Computed values

monoclinic Br$_4$Cl$_2$K$_2$Mn in No. 12 by r2SCAN+U+rVV10 => V$_{zz}$ at the Cl nucleus 18.5 ×10²¹ V/m², quadrupole asymmetry parameter for chlorine 0.03, Cl quadrupolar coupling constant C$_Q$ (absolute value) 36.5 MHz, highest zero-field quadrupole resonance frequency of the Cl nuclei 18.3 MHz
glycine silver nitrate in P2<sub>1</sub>/c by r2SCAN+rVV10 => V$_{zz}$ at the Ag nucleus -10.7 ×10²¹ V/m², quadrupole asymmetry parameter for silver 0.51